First-principles data

Task: estimate the r2SCAN+rVV10 result for tetragonal RaMnSbF (P4/nmm, no. 129).
Answer: hole effective mass in the ab plane 0.39 mₑ

Q: What does DFT (LDA) give for tetragonal O (I4/mmm, no. 139) (at 2 GPa)?
A: The average DOS within approximately ±0.2 eV of the Fermi level is 0.335 states/eV per atom and the mean Fermi velocity ⟨vF⟩ is 6.312 10⁵ m/s.

Q: What does DFT-PBEsol give for cubic TaIrCu4 (F-43m, no. 216)?
A: The Hill-averaged Poisson ratio is 0.314, the longitudinal sound velocity vl (polycrystalline) is 5.166 km s⁻¹, the isotropic aggregate VS is 2.693 km s⁻¹ and the Debye characteristic temperature from elastic data is 387.3 K.

Task: estimate the DFT-r2SCAN result for hexagonal ScTiNi4Ga2 (P-6m2, no. 187).
Answer: volume per atom 13.6 Å³/atom

Q: What does DFT-r2SCAN give for monoclinic CsSb2 (C2/m, no. 12)?
A: The r2SCAN Eg w/o SOC is 0.15 eV.

Task: estimate the DFT-r2SCAN result for hexagonal Hf2Fe3Ru (P6_3/mmc, no. 194).
Answer: calculated band gap including spin-orbit coupling 0.00 eV

Q: What does DFT-r2SCAN give for orthorhombic Zr3SnC (Cmcm, no. 63)?
A: The mean atoms-in-molecules (AIM) charge on Zr is 1.31 e, the mean atoms-in-molecules (AIM) charge on Sn is -1.67 e and the mean atoms-in-molecules (AIM) charge on C is -2.27 e.

Task: estimate the r2SCAN+rVV10 result for monoclinic Ba3SnP3 (P2_1/c, no. 14).
Answer: hydrostatic pressure coefficient of the energy gap -15.6 meV/GPa, calculated ∂Eg/∂(ln V) 0.65 eV, calculated aV (lowest direct gap) 0.46 eV and K 41.3 GPa

Q: What does DFT-r2SCAN give for triclinic ordered CdSn0.5Ge0.5P1.5As0.5 (P1, no. 1)?
A: The formation energy per atom is -0.16 eV per atom.

Task: estimate the DFT-r2SCAN result for Y2In (P63/mmc).
Answer: volume dependence of the magnetic moment, ∂ln m/∂ln V 0.14 and K 56.3 GPa

Q: What does r2SCAN+rVV10 give for monoclinic C10H17NO6 (P2_1, no. 4)?
A: The N 2p electron count per atom (filled states) is 3.8 and the VBM-referenced center of mass of the occupied N 2p partial DOS is -5.07 eV.

Q: What does DFT-r2SCAN give for tetragonal Ga2SiS (I-42d, no. 122) (remark: signs depend on the cell's orientation)?
A: The second-harmonic generation coefficient d14 is -71.2 pm/V.

Task: estimate the r2SCAN+rVV10 result for B_i in orthorhombic ordered Cd0.2Zn0.8Te0.8S0.2 (Imm2, no. 44).
Answer: binding energy of a single interstitial B atom -3.48 eV, partial atomic volume of a single added B atom 20.9 Å^3 and total magnetic moment of the cell with one extra B atom relative to the pristine cell 1 Bohr magnetons

Task: estimate the DFT-r2SCAN result for monoclinic Y5Sc4Al4 (C2/m, no. 12).
Answer: elastic constant C46 -5.4 GPa

Q: What does DFT-r2SCAN give for orthorhombic Hf2ZrNiRh2Al3 (Amm2, no. 38)?
A: The volume per atom is 16.5 Å³/atom.

Q: What does r2SCAN+rVV10 give for tetragonal AgAu2GaTe4 (I-42m, no. 121)?
A: The Fermi-level density of states g(EF) in the presence of SOC is 0.54 per eV per atom.

Q: What does r2SCAN+rVV10 give for monoclinic Rh2TeSCl2 (Cm, no. 8)?
A: The distance to the convex hull is 34 meV/atom, the crystal binding energy relative to isolated atoms is 4.03 eV per atom, the mass per unit volume is 5.63 g/cm3 and the ΔEf with SOC is -0.714 eV per atom.

Q: What does DFT-r2SCAN give for monoclinic NaZrVO5 (C2/c, no. 15)?
A: The mean atoms-in-molecules (AIM) charge on Na is 0.91 e, the mean atoms-in-molecules (AIM) charge on Zr is 2.71 e, the mean atoms-in-molecules (AIM) charge on V is 2.29 e and the mean atoms-in-molecules (AIM) charge on O is -1.18 e.

Task: estimate the r2SCAN+rVV10 shifted to the HSE06 gap result for triclinic VOF3 (P1, no. 1).
Answer: static refractive index n(0) 1.85, high-frequency relative permittivity 3.43, index of refraction n for 589 nm light 1.90, zero-frequency electronic birefringence Δn(0) 0.185, birefringence value (Δn) at λ = 589 nm 0.196 and Abbe number 28

Q: What does DFT-HSE06 give for layered hexagonal MgMoN2?
A: The calculated direct gap Eg,dir is 2.391 eV.

Task: estimate the r2SCAN+SOC result for p-type conduction in rhombohedral ordered Sn0.25Ge0.75Te (R3m, no. 160) (remark: The undoped crystal's own electrons and holes change the coefficient by 10 μV/K or more up to 10¹⁸ per cm³ at 300 K, up to 10¹⁹ at 600 K and up to 10¹⁹ at 900 K, and the second set's often at heavier doping and lower temperature too. Those values hang on the gap, and on giving electrons and holes the same relaxation time. r2SCAN usually makes a gap too narrow. HSE06 gives these bands a gap of 0.17 eV).
Answer: S (900 K, doping 1e+18 cm⁻³) 50 uV/K, S (900 K, doping 1e+19 cm⁻³) 132 uV/K and S (900 K, doping 1e+20 cm⁻³) 212 uV/K

Task: estimate the r2SCAN+rVV10 with HSE06 band edges result for the tetragonal Ba3TiS5 (001)/orthorhombic PtGeSe (010) interface.
Answer: valence band offset of Ba3TiS5 with respect to PtGeSe -0.0680 eV and conduction band offset of Ba3TiS5 with respect to PtGeSe 1.24 eV

Q: What does DFT-r2SCAN give for orthorhombic ZrRhGe2 (Pbam, no. 55)?
A: The Re(ε) at 633 nm is 7.6 and the imaginary part of the dielectric constant at a wavelength of 633 nm is 19.

Q: What does rev-vdW-DF2 give for trigonal SnHfMoS6 (P3m1, no. 156) (at 2 GPa)?
A: The average DOS within approximately ±0.2 eV of the Fermi level is 0.209 states/eV per atom.